Calculated properties

* yttrium scandium gallium nitride (Y2Sc2GaN5) (Immm): HSE06 volume of the unit cell (20 atoms) 247.4 Å³, volume per atom 12.37 Å³
* yttrium aluminum germanide (Y10AlGe5) (Amm2): r2SCAN volume of the unit cell (32 atoms) 819.5 Å³
* potassium mercury telluride (K2HgTe) (Fm-3m): r²SCAN+rVV10 volume of the unit cell (Z = 4) 550.4 Å³
* Zn4As2Se (R3m): r²SCAN+rVV10 volume of the unit cell (hexagonal axes) 435.5 Å³, number of formula units Z 3
* ideal beta-cristobalite beryllium fluoride: r²SCAN+rVV10 volume of the unit cell (Z = 8) 360.2 Å³
* Sc2RhZn3 intermetallic (R-3m): PET-OMat-S (machine-learned potential) volume of the unit cell (hexagonal axes, 18 atoms) 299.8 Å³, volume per atom 16.66 Å³
* PtTe2 (platinum ditelluride) (P-3m1): vdW-DF3-opt2 volume of the unit cell (3 atoms) 74.91 Å³, volume per atom 24.97 Å³
* In3P2As (Cm): Hartree-Fock volume of the unit cell (24 atoms) 662.5 Å³
* Al2CuPSe2 (I-4m2): PBEsol volume of the unit cell 251.9 Å³, number of atoms in the cell 12
* hafnium niobium carbide (Hf2Nb2C3) (C2/m): PET-MAD-S 1.6 (machine-learned potential) volume of the unit cell 186.8 Å³, number of atoms in the cell 14, volume per atom 13.34 Å³
* TaPd2In intermetallic (P4/mmm): r2SCAN volume of the unit cell 67.03 Å³, number of atoms in the cell 4
* calcium yttrium indium oxide (CaY2InO) (P4/mmm): r2SCAN volume of the unit cell (5 atoms) 109.8 Å³
* MgC4N6 (Pnnm): r²SCAN+rVV10 volume of the unit cell (22 atoms) 314.8 Å³
* sodium indium selenide (NaInSe2) (R-3m): r²SCAN+D4 volume of the unit cell (hexagonal axes, 12 atoms) 284.4 Å³, volume per atom 23.70 Å³
* Sr2N2F (C2/c): r2SCAN volume of the unit cell (Z = 4) 358.3 Å³
* LuAg intermetallic (Pm-3m): PET-MAD-S 1.6 (machine-learned potential) volume of the unit cell 43.68 Å³, number of atoms in the cell 2